Calculated properties

rev-vdW-DF2 gives thallium(I) oxide (Tl₂O) (P4₂/mnm) a unit-cell volume (6 atoms) of 200.2 Å³. r2SCAN predicts that Ba₅Pb₃Cl (C2/m) has a unit-cell volume of 1464 Å³ and a number of formula units Z of 4.